compound & symmetry & case & theory & remark & result \\
\hline
rhombohedral perovskite LaGaO$_3$ & - & gallium-on-lanthanum antisite defect & r²SCAN with HSE06 band edges & - & unpaired electrons (charge +2) 0.00; unpaired electrons (charge +1) 1; unpaired electrons (charge 0) 0.00; unpaired electrons (charge -2) 0.00 \\
BaSi$_2$O$_2$N$_2$ & Pbcn & barium vacancy & r²SCAN with HSE06 band edges & further charges may be stable & unpaired electrons (charge -1) 1; unpaired electrons (charge -2) 0.00 \\
Al$_2$MoO$_6$ & P4$_2$/mnm & substitutional silicon impurity at the aluminum site & r²SCAN with HSE06 band edges & further charges may be stable & unpaired electrons (charge +1) 0.00; unpaired electrons (charge 0) 1 \\
wurtzite-stannite Cu$_2$MgSiSe$_4$ & - & silicon vacancy & r²SCAN with HSE06 band edges & further charges may be stable & unpaired electrons (charge +2) 0.00; unpaired electrons (charge +1) 1; unpaired electrons (charge -1) 3; unpaired electrons (charge -2) 2; unpaired electrons (charge -3) 1 \\
chalcopyrite Ga$_{0.5}$Al$_{0.5}$P & - & aluminum self-interstitial & r²SCAN with HSE06 band edges & - & unpaired electrons (charge +3) 0.00; unpaired electrons (charge +2) 1; unpaired electrons (charge +1) 0.00 \\
rocksalt AlN & - & substitutional silicon impurity at the nitrogen site & r²SCAN with HSE06 band edges & further charges may be stable & unpaired electrons (charge +3) 0.00; unpaired electrons (charge +2) 3; unpaired electrons (charge +1) 2; unpaired electrons (charge 0) 1; unpaired electrons (charge -1) 0.00 \\
sulvanite-type Cu$_3$VTe$_4$ & P$\bar{4}$3m & copper vacancy & r²SCAN+rVV10 with HSE06 band edges & - & unpaired electrons (charge 0) 1; unpaired electrons (charge -1) 0.00 \\
KNaLaNbO$_5$ & P4/nmm & substitutional zirconium impurity at the lanthanum site & r²SCAN with HSE06 band edges & further charges may be stable & unpaired electrons (charge +1) 0.00; unpaired electrons (charge 0) 1; unpaired electrons (charge -1) 0.00 \\
SrS$_3$ & Aea2 & interstitial hydrogen & r²SCAN+rVV10 with HSE06 band edges & - & unpaired electrons (charge +1) 0.00; unpaired electrons (charge 0) 1; unpaired electrons (charge -1) 0.00 \\
orthorhombic BaTiO$_3$ & - & interstitial hydrogen & r²SCAN with HSE06 band edges & further charges may be stable; By its imaginary polar vibration the perfect crystal would distort at 0 K, and these numbers are for the undistorted form & unpaired electrons (charge +1) 0.00; unpaired electrons (charge 0) 1 \\
Li$_2$HPO$_3$·H$_2$O & P2$_1$/c & lithium vacancy, site 4e at 0.31 0.16 0.44 & r²SCAN+rVV10 with HSE06 band edges & further charges may be stable & unpaired electrons (charge 0) 1; unpaired electrons (charge -1) 0.00 \\
beta-Ga$_2$O$_3$ & C2/m & substitutional magnesium impurity at the gallium site, site 4i at 0.34 0 0.19 & r²SCAN with HSE06 band edges & further charges may be stable & unpaired electrons (charge 0) 1; unpaired electrons (charge -1) 0.00 \\